Computed values

crystal & space group & system & measured & method & remark & result \\
\hline
copper gold aluminum telluride CuAuAl2Te4 & Pmn2_1 & - & - & r2SCAN+rVV10 & - & average Bader charge of Cu 0.22 e; average Bader charge of Au -0.25 e; average Bader charge of Al 1.97 e; average Bader charge of Te -0.98 e \\
thallium strontium manganese iodide TlSrMnI5 & C2/c & - & - & r2SCAN+U+rVV10 & - & centre of gravity of the occupied I 5p states with respect to the top of the valence band -1.14 eV \\
hafnium tin sulfide HfSn2S6 & C2/m & - & - & MACE-MPA-0+D3(BJ) (machine-learned potential) & - & G_VRH 25.34 GPa; isotropic Young's modulus in the Voigt–Reuss–Hill (VRH) scheme 64.20 GPa; Poisson's ratio (Hill) 0.267 \\
Cu3SbSe4 & I-42m & - & - & DFT (r2SCAN) & - & interband ε_2 averaged over 800–2500 nm 13 \\
MnFe6Ga intermetallic & P-6m2 & - & - & DFT (r2SCAN) & - & formation enthalpy 0.04 eV atom⁻¹ \\
IrSbS0.25Te0.75 & P213 & random alloy & - & hybrid DFT (HSE06) & - & separation between the VBM and the conduction-band edge close to wave vector (0.2, 0.2, 0) 1.60 eV; separation between the VBM and the conduction-band edge close to wave vector (0.2, 0, 0) 1.61 eV; separation between the VBM and the conduction-band edge close to wave vector (0.48, 0.48, 0.48) 1.73 eV \\
CoIr3 intermetallic & Pm-3m & - & - & DFT (r2SCAN) & - & Co quadrupolar asymmetry parameter η_Q 0.00; magnitude of the Co quadrupole coupling constant 5.01 MHz \\
Ni3Si (100) (Pm-3m)/Y2SiO5 (20-1) (C2/c) interface & - & - & - & r2SCAN+rVV10 with HSE06 band edges & this method failed a lab check: a barrier's change between two metals on one substrate & n-type Schottky barrier height 2.74 eV; p-type Schottky barrier height 3.82 eV \\
magnesium iridium silicide Mg2Ir2Si & P4/mbm & - & - & DFT (r2SCAN) & - & interband ε_2 averaged over 800–2500 nm 9.0 \\
ordered Cs0.5Rb0.5CaBi & P4mm & V_Cs^{0}, 24-atom cell & - & SOGGA11-X & - & largest single-site spin moment (m_max) 0.304 μ_B \\
ZrGe2 (001) (Cmcm)/AgAlTe2 (110) (I-42d) interface, lattice match 3 & - & - & - & r2SCAN+rVV10 with HSE06 band edges & this method failed a lab check: a barrier's change between two metals on one substrate & n-type Schottky barrier height 1.09 eV; p-type Schottky barrier height 0.872 eV \\
BaAg2SiS2Te2 & C2 & (100) surface, 14.2 Å film & - & DFT (PBEsol) & doubtful: the cells may differ in a second way, such as a distortion that only some of them made, so their differences needn't come from the stated change & surface ionization energy 5.05 eV \\
WN (10-10) (P-6m2)/BaSi2O5 (100) (Pnma) interface & - & - & - & r2SCAN+rVV10 with HSE06 band edges & this method failed a lab check: a barrier's change between two metals on one substrate & n-type Schottky barrier height 5.24 eV; p-type Schottky barrier height 1.44 eV \\
Ba2CaC6O6N6 & R-3 & - & - & GW (G0W0@r2SCAN) & - & calculated band gap E_g 7.22 eV \\
strontium magnesium hydride Sr2MgH6 & P-3m1 & - & - & DFT (r2SCAN) & - & bulk modulus B_0 47 GPa \\
lutetium chromium molybdenum oxide LuCr2Mo5O12 & P1 & - & - & r2SCAN+U & - & calculated smallest direct band-gap energy E_g,dir 2.48 eV \\
Mn3Pd12Pt intermetallic & P4/mmm & - & - & DFT (r2SCAN) & - & net magnetic moment μ 1.02 Bohr magnetons per atom \\
mercury phosphide HgP2 & Pna2_1 & at 300 K & - & DFT (r2SCAN) & - & a-axis lattice thermal conductivity 2.0 W/(m K); LTC along the b-axis 1.3 W/(m K); κ_L along c 2.4 W/(m K) \\
Rh2SiBi & Pmc2_1 & - & - & DFT (r2SCAN) & - & Rh 4d PDOS at E_F (states/eV/Rh atom) 0.20; Si 3p PDOS at E_F (states/eV/Si atom) 0.16; Bi 6s PDOS at E_F (states/eV/Bi atom) 0.023; Bi 6p PDOS at E_F (states/eV/Bi atom) 0.15 \\
stannite Cu2CdGeSe4 & I-42m & - & - & DFT (r2SCAN) & - & ⟨V_Bader⟩(Cu) 15.4 Å³; ⟨V_Bader⟩(Cd) 21.6 Å³; ⟨V_Bader⟩(Ge) 16.7 Å³; ⟨V_Bader⟩(Se) 28.9 Å³ \\
copper cadmium hafnium selenide Cu2CdHfSe4 & Aem2 & - & - & GW (G0W0@r2SCAN) & - & calculated band gap E_g 0.59 eV \\
Hf2O3Se & P2_1 & - & - & a fit to the RPA's screening (on r2SCAN's bands) & - & reciprocal screening length 1.39 Å⁻¹ \\
YRhPtSi2 & P4/nmm & - & - & hybrid DFT (HSE06) & - & calculated band gap E_g 0.00 eV \\
VP2O7 & P21 & - & - & r2SCAN+U and HSE06 & - & static dielectric constant κ 10.9 \\
BaCa2Ag2Sn2 & R-3m & - & - & DFT (r2SCAN) & - & EFG tensor eigenvalue V_zz for Ba -1.10 ×10²¹ V/m²; Ba quadrupolar asymmetry parameter η_Q 0.00; magnitude of the Ba quadrupole coupling constant 6.27 MHz; highest ν_NQR(Ba) 3.14 MHz; EFG tensor eigenvalue V_zz for Ca 0.88 ×10²¹ V/m²; Ca quadrupolar asymmetry parameter η_Q 0.00 \\
sodium thallium nickel oxide Na2TlNiO4 & P2/m & - & - & r2SCAN+U & - & maximum integrated spin magnetization within an atomic sphere 1.12 μ_B \\
BGGS & P1 & - & - & DFT (r2SCAN) & signs depend on the cell's orientation & piezoelectric matrix element d11 (strain-charge form) 1.4 pC/N; piezoelectric matrix element d12 (strain-charge form) -1.5 pC/N; piezoelectric matrix element d13 (strain-charge form) -2.4 pC/N; piezoelectric matrix element d14 (strain-charge form) 4.5 pC/N; piezoelectric matrix element d15 (strain-charge form) 27.4 pC/N; piezoelectric matrix element d16 (strain-charge form) -9.0 pC/N \\
silver(II) nitrate & P2_1/c & - & - & r2SCAN+rVV10 & - & 4d-projected electron count per Ag site in the occupied bands 9.5; centre of gravity of the occupied Ag 4d states with respect to the top of the valence band -3.10 eV; 2p-projected electron count per N site in the occupied bands 1.8; centre of gravity of the occupied N 2p states with respect to the top of the valence band -8.53 eV; 2p-projected electron count per O site in the occupied bands 4.4; centre of gravity of the occupied O 2p states with respect to the top of the valence band -4.10 eV \\
bismuth germanate & I-43d & - & density 7.1 g/cm³ (single crystal) & r2SCAN+rVV10 & - & mass density 7.22 g cm⁻³; formation energy with respect to competing phases -8 meV/atom; cohesive energy (E_coh) 4.63 eV atom⁻¹ \\
zinc cobalt oxide Zn3CoO4 & P3m1 & - & - & r2SCANh & - & calculated band gap E_g 1.34 eV \\
VWMoMn intermetallic & F-43m & - & - & DFT (r2SCAN) & - & shear modulus 111 GPa; Young's modulus 275 GPa; ν 0.24; mass density 11.1 g cm⁻³; hydrostatic bulk modulus 173 GPa; universal anisotropy index A^U 0.13 \\
NaW2O5(AsO4) & P2_12_12_1 & N_O, site 4a at 0.1 0.75 0.2 & - & r2SCAN with HSE06 band edges & further charges may be stable & ZPL energy for electron capture by the 0 charge state 1.79 eV; structural relaxation energy after a defect of charge 0 captures an electron 1.45 eV; average phonon energy ⟨ħω⟩ for electron trapping at a defect of charge 0 57 meV; lower limit of the Huang-Rhys parameter for electron capture at q = 0 25.3; classical barrier for electron capture by multiphonon emission at a center of charge 0 0.02 eV \\